- LaCuGe [P6$_{3}$/mmc, no. 194]: r2SCAN meta-GGA principal EFG component V$_{zz}$ at the La site -2.55 ×10²¹ V/m², η of the EFG at La 0.00, magnitude of the La quadrupole coupling constant 12.7 MHz, highest La NQR frequency 2.72 MHz, principal EFG component V$_{zz}$ at the Cu site 9.01 ×10²¹ V/m², η of the EFG at Cu 0.00
- SrRuO3 [C2221]: r2SCAN meta-GGA principal EFG component V$_{zz}$ at the Ru site 6.09 ×10²¹ V/m², η of the EFG at Ru 0.37, magnitude of the Ru quadrupole coupling constant 67.7 MHz, highest Ru NQR frequency 19.8 MHz
- Ti$_{2}$Cr$_{4}$Ge$_{3}$C$_{3}$ [C2/c, no. 15]: r2SCAN meta-GGA principal EFG component V$_{zz}$ at the Ti site -1.05 ×10²¹ V/m², η of the EFG at Ti 0.52, magnitude of the Ti quadrupole coupling constant 6.25 MHz, highest Ti NQR frequency 1.30 MHz
- Ca$_{3}$MgZn [Cmcm, no. 63]: r2SCAN meta-GGA principal EFG component V$_{zz}$ at the Mg site -0.11 ×10²¹ V/m², η of the EFG at Mg 0.18, magnitude of the Mg quadrupole coupling constant 0.538 MHz, highest Mg NQR frequency 0.160 MHz, principal EFG component V$_{zz}$ at the Zn site 0.51 ×10²¹ V/m², η of the EFG at Zn 0.07